[HSE06] AuGeLa2 in P4/mmm, neutral La antisite on the Au site (La(Au)), supercell size: 32 atoms: density of states within about 0.4 eV of the Fermi level = 0.655 states/eV per atom
[HSE06] Ti5Ir6Zn in C2/m, neutral Zn-on-Ir antisite (next to 4 Ir, 6 Ti and 2 Zn), 24-atom cell: density of states within about 0.4 eV of the Fermi level = 0.438 states/eV per atom